[DFT (r2SCAN)] BaN2Zr [P4/nmm, no. 129]: total spin moment per formula unit = 0.00 μB
[DFT (r2SCAN)] Nb3N4 [P-31m]: total spin moment per formula unit = 0.00 μB
[DFT (r2SCAN)] B1 CrN (remark: not the ground state): total spin moment per formula unit = 2.84 μB
[DFT (r2SCAN)] Co2GaHf2 [P4/mbm, no. 127]: total spin moment per formula unit = 0.00 μB